## YN2 (C2/c)
GGA-PBEsol results
cell volume V: 147.0 Å³
number of formula units Z: 4

## MgPbHg₂S₄ (Cm)
SevenNet-l3i5 (machine-learned potential) results
cell volume V (Z = 2): 450.2 Å³

## C₄H₄Cl₂HgN₂ (C2/c)
MACE-MPA-0+D3(BJ) (machine-learned potential) results
cell volume V: 732.7 Å³
number of formula units Z: 4
volume per atom: 14.09 Å³

## ZrS₂ (P3̄m1)
HSE06+D3 results
cell volume V (3 atoms): 64.14 Å³

## Ba₂ReTcO₆ (P4/mmm)
r²SCAN results
cell volume V (Z = 1): 131.5 Å³

## Sc₆InAl₅ (Immm)
r²SCAN results
cell volume V (24 atoms): 472.3 Å³
volume per atom: 19.68 Å³

## SrSn (Cmcm)
r²SCAN+D3(BJ) results
cell volume V (8 atoms): 274.0 Å³

## Ag (Fm-3m)
DFT-LDA results
cell volume V (4 atoms): 64.01 Å³
volume per atom: 16.00 Å³

## rock salt NbC
GGA-PBE results
cell volume V: 90.07 Å³
number of formula units Z: 4

## NiSi (Pmmn)
GGA-PBEsol results
cell volume V (Z = 2): 45.20 Å³
volume per atom: 11.30 Å³

## Zn6SnS3Se4 (Cm)
GGA-PBEsol results
cell volume V (28 atoms): 717.5 Å³

## TaVO₅ (Cmcm)
r²SCAN results
cell volume V (28 atoms): 466.8 Å³

## BaSrRhH₅ (Imm2)
PET-OMat-S (machine-learned potential) results
cell volume V: 244.8 Å³
number of atoms in the cell: 16

## antifluorite Li₂Te
r²SCAN+rVV10 results
cell volume V: 272.2 Å³
number of formula units Z: 4
volume per atom: 22.68 Å³

## AuTaO₃ (R3̄c)
SevenNet-l3i5+D3(BJ) (machine-learned potential) results
cell volume V (hexagonal axes, 30 atoms): 369.7 Å³
volume per atom: 12.32 Å³

## MgTi2O5 (Pmmn)
GFN1-xTB (tight binding) results
cell volume V (16 atoms): 164.1 Å³